At the DFT (r2SCAN) level, tetragonal ErRh2B2C (I4/mmm) shows a number of electrons in occupied 2p states per C atom of 3.4 and a centroid of the occupied C 2p PDOS (E_F = 0) of -4.39 eV. At the DFT (r2SCAN) level, stannite copper cobalt germanium sulfide shows a number of electrons in occupied 3d states per Cu atom of 9.7, a centroid of the occupied Cu 3d PDOS (E_VBM = 0) of -2.11 eV, a number of electrons in occupied 3d states per Co atom of 7.5, a centroid of the occupied Co 3d PDOS (E_VBM = 0) of -2.85 eV, a number of electrons in occupied 4s states per Ge atom of 1.3 and a centroid of the occupied Ge 4s PDOS (E_VBM = 0) of -10.76 eV.